Computed values

r2SCAN+D3(BJ) run on TaPt2S3Te2Se in Cm finished: unit cell volume = 396.7 Å³, number of formula units Z = 2
MACE-MPA-0 (machine-learned potential) run on Mn3Ru3In2C2 in P4mm, #99 finished: cell volume = 133.6 Å³, number of atoms in the cell = 10
r2SCAN+U run on Rb2NpI2Cl4 in I4/mmm, #139 finished: unit cell volume = 674.3 Å³, number of atoms in the cell = 18
r2SCAN run on YbGa2Al2 in I4/mmm, #139 finished: cell volume (Z = 2) = 191.4 Å³
PBE run on Heusler Co2NiGe in Fm-3m, #225 finished: unit cell volume = 182.8 Å³, number of atoms in the cell = 16, volume per atom = 11.42 Å³
r2SCAN run on ordered ZnS0.5Se0.5 in R3m, #160 finished: unit-cell volume (hexagonal axes, 12 atoms) = 253.2 Å³
PET-OMat-S (machine-learned potential) run on Hf3Ti3CoSb2 in P-62m, #189 finished: volume of the conventional unit cell = 173.1 Å³, number of formula units Z = 1
rVV10 run on WSeTe in Pm finished: unit cell volume (6 atoms) = 146.5 Å³, volume per atom = 24.42 Å³
SevenNet-l3i5 (machine-learned potential) run on NbPtSe2Te2 in P2/m finished: volume of the conventional unit cell (Z = 1) = 159.7 Å³
r2SCAN run on Ba3Zn2In in P4/mmm finished: unit cell volume = 213.3 Å³, number of formula units Z = 1
r2SCAN run on NiIrPd6 in Fm-3m, #225 finished: cell volume V (32 atoms) = 460.5 Å³, volume per atom = 14.39 Å³
HSE06 run on InAlP2 in P-4m2, #115 finished: conventional cell volume = 91.64 Å³, number of formula units Z = 1
r2SCAN+U run on HfW4O12 in I4/mmm, #139 finished: cell volume (34 atoms) = 430.8 Å³, volume per atom = 12.67 Å³
MACE-MPA-0 (machine-learned potential) run on Li2CdBr4 in P-42m, #111 finished: volume of the conventional unit cell (Z = 1) = 217.6 Å³
SevenNet-l3i5 (machine-learned potential) run on hexagonal molybdenum phosphide finished: volume of the unit cell = 29.20 Å³, number of formula units Z = 1
r2SCAN run on WTeO6 in Cmmm, #65 finished: volume of the conventional unit cell (48 atoms) = 701.4 Å³
PBEsol run on AlB3P4 in P-43m, #215 finished: unit cell volume (Z = 1) = 109.5 Å³
r2SCAN0 run on tetragonal thallium monoselenide finished: volume of the unit cell (Z = 8) = 465.4 Å³
CHGNet 0.3.0 (machine-learned potential) run on hexagonal sodium bismuthide in P63/mmc, #194 finished: cell volume V = 261.3 Å³, number of atoms in the cell = 8
HSEsol+SOC run on Sc3N2 in P-3m1 finished: unit cell volume = 68.73 Å³, number of formula units Z = 1
HSE06 run on Tl2PdO2 in Cmc21, #36 (remark: doubtful: it relaxed to a cell whose proportions differ from the given one's by over 8%) finished: unit cell volume = 435.1 Å³, number of atoms in the cell = 20
PBEsol run on LaTa2Si2C in P4/mmm, #123 finished: cell volume V (Z = 1) = 103.5 Å³
r2SCAN run on beryllium silicon nitride (BeSiN2) in P3m1, #156 finished: volume of the conventional unit cell (Z = 1) = 29.88 Å³
r2SCAN+rVV10 run on CuSnF6 in P-1, #2 finished: unit cell volume = 100.3 Å³, number of atoms in the cell = 8